We ran HSE06 hybrid DFT on YScO4 (#8) and found that its unit-cell volume is 139.9 Å³ and its number of formula units Z is 2. We ran r2SCAN meta-GGA on RuIr3 (#65) and found that its unit-cell volume (8 atoms) is 112.2 Å³. When Zr3Ga5 (#63) is calculated with r2SCAN meta-GGA, the unit-cell volume is 567.4 Å³, the number of atoms in the cell is 32 and the volume per atom is 17.73 Å³. We ran r2SCAN meta-GGA on IrPd4Pt15 (#123) and found that its unit-cell volume is 302.8 Å³, its number of formula units Z is 1 and its volume per atom is 15.14 Å³. We ran r2SCAN+rVV10 on Pb3SbF9 (#129) and found that its unit-cell volume (26 atoms) is 415.2 Å³. We ran r2SCAN meta-GGA on PaN2 (#12) and found that its unit-cell volume is 481.3 Å³, its number of formula units Z is 12 and its volume per atom is 13.37 Å³. When In2BNAs2 (#156) is calculated with DFT-LDA, the unit-cell volume is 110.5 Å³ and the number of formula units Z is 1. We ran r2SCAN+rVV10 on CsCuPd3Se4 (#156) and found that its unit-cell volume is 274.9 Å³ and its number of atoms in the cell is 9.